YFe4Si2 in Pnnm by r²SCAN -> states at the Fermi level per eV per atom of its element (Y 4d) 0.42, states at the Fermi level per eV per atom of its element (Fe 3d) 0.41, states at the Fermi level per eV per atom of its element (Si 3p) 0.28